First-principles data

Task: estimate the PET-OMat-S (machine-learned potential) result for HfV2P in Cmcm, #63.
Answer: cell volume 240.2 Å³ and number of atoms in the cell 16

Task: estimate the PBEsol+D3 result for SrCuAgTe2 in I-4m2, #119.
Answer: unit cell volume 246.2 Å³ and number of atoms in the cell 10

Task: estimate the GFN1-xTB (tight binding) result for ordered AlP0.5As0.5 in P3m1, #156.
Answer: unit cell volume (4 atoms) 85.79 Å³

Task: estimate the GGA-PBEsol result for K3BP2 in C2/c, #15.
Answer: conventional cell volume 674.2 Å³, number of formula units Z 4 and volume per atom 28.09 Å³

Q: What does GGA-PBEsol give for Ca4PtAg in C2/c, #15?
A: The unit-cell volume is 693.2 Å³ and the number of formula units Z is 4.

Q: What does r2SCAN+D3(BJ) give for InSb3Te6 in Pm, #6?
A: The volume of the conventional unit cell is 323.8 Å³, the number of formula units Z is 1 and the volume per atom is 32.38 Å³.

Task: estimate the MACE-MPA-0 (machine-learned potential) result for YTiNO2 in I2_12_12_1, #24.
Answer: cell volume (20 atoms) 237.5 Å³

Q: What does GGA-PBEsol give for LaNbO4 in Cmmm, #65?
A: The cell volume V is 174.2 Å³ and the number of atoms in the cell is 12.